Calculated properties

[PBEsol] YPdAs (P-6m2): lowest optical phonon at the zone centre (negative if imaginary) = 42.95 cm⁻¹, resistivity from phonons at 300 K (in the basal plane) = 44.57 μΩ cm, resistivity from phonons at 300 K (along c) = 30.63 μΩ cm, electron-phonon coupling constant λ = 0.484, electrons' mean free path at 300 K = 5.666 nm
[PBEsol] SnLa2SrO6 (#148): lowest optical phonon at the zone centre (negative if imaginary) = 114.1 cm⁻¹, mean electronic relative permittivity = 4.367, long-wavelength refractive index (mean over directions) = 2.090, birefringence (extraordinary less ordinary index) = -0.077
[r²SCAN] InCu3 (#139), on the lattice of Cu3Al: lowest optical phonon at the zone centre (negative if imaginary) = 132.3 cm⁻¹
[HSE06] yttrium(III) selenide (#12), +3% biaxial strain in the (001) plane: lowest optical phonon at the zone centre (negative if imaginary) = 68.38 cm⁻¹
[PET-OMat-S+D3(BJ) (machine-learned potential)] C10H16N4O4 (#14), at 3 GPa: lowest optical phonon at the zone centre (negative if imaginary) = 18.31 cm⁻¹
[HSE06+D3(BJ)] CN6O (Pnma), at 4 GPa: lowest optical phonon at the zone centre (negative if imaginary) = 38.59 cm⁻¹
[HSE12s] GaAlAs2 (R3m): lowest optical phonon at the zone centre (negative if imaginary) = 57.83 cm⁻¹
[SOGGA] Ca2SbBr (#123): lowest optical phonon at the zone centre (negative if imaginary) = 55.64 cm⁻¹
[HSE06+D3(BJ)] InGaSe2I2 (Cm), +1.5% biaxial strain in the (010) plane: lowest optical phonon at the zone centre (negative if imaginary) = 30.35 cm⁻¹
[revPBE0+SOC] BiSc2NaO6 (#146): lowest optical phonon at the zone centre (negative if imaginary) = 139.3 cm⁻¹
[PET-OMat-S (machine-learned potential)] AuAgMg2Ba (#107): lowest optical phonon at the zone centre (negative if imaginary) = 65.11 cm⁻¹
[PBEsol] AlMn2TaB4 (#47): lowest optical phonon at the zone centre (negative if imaginary) = 166.6 cm⁻¹
[HSE12s+SOC] SnTi3O8 (#215), on the lattice of Zr3SnO8: lowest optical phonon at the zone centre (negative if imaginary) = -238.3 cm⁻¹
[r²SCAN] CuAgSb (#216), -4.5% biaxial strain in the (001) plane, other dimensions held: lowest optical phonon at the zone centre (negative if imaginary) = 121.3 cm⁻¹
[HSEsol] vanadium disilicide (#63): lowest optical phonon at the zone centre (negative if imaginary) = 157.1 cm⁻¹
[HSE06] RhMoTa2 (#123) (remark: doubtful: differences from other cells or methods may come from unequal k-meshes, smearings or other settings): lowest optical phonon at the zone centre (negative if imaginary) = 102.7 cm⁻¹
[PBEsol] Al2Au2SSe3 (#5): lowest optical phonon at the zone centre (negative if imaginary) = 35.34 cm⁻¹, mean electronic relative permittivity = 8.631, long-wavelength refractive index (mean over directions) = 2.938
[r²SCAN] In4BP2Sb3 (#160): lowest optical phonon at the zone centre (negative if imaginary) = 27.27 cm⁻¹
[PBEsol] SrRaSTe (#160): lowest optical phonon at the zone centre (negative if imaginary) = 67.95 cm⁻¹, mean electronic relative permittivity = 5.692, long-wavelength refractive index (mean over directions) = 2.386, birefringence (extraordinary less ordinary index) = -0.003
[MACE-MPA-0 (machine-learned potential)] BiCaO2I (#107): lowest optical phonon at the zone centre (negative if imaginary) = 39.82 cm⁻¹
[PBEsol] palladium monogermanide (#198), at 15 GPa: lowest optical phonon at the zone centre (negative if imaginary) = 72.58 cm⁻¹
[vdW-DF] SrBaPBr (#160): lowest optical phonon at the zone centre (negative if imaginary) = 58.06 cm⁻¹
[r²SCAN] InRhPdZn (F-43m), on the lattice of CdRhPdZn: lowest optical phonon at the zone centre (negative if imaginary) = 143.0 cm⁻¹
[PBEsol] Al2CaSrSi2O8F2 (#5), -2.25% biaxial strain in the (010) plane: lowest optical phonon at the zone centre (negative if imaginary) = 66.91 cm⁻¹, mean electronic relative permittivity = 3.003, long-wavelength refractive index (mean over directions) = 1.733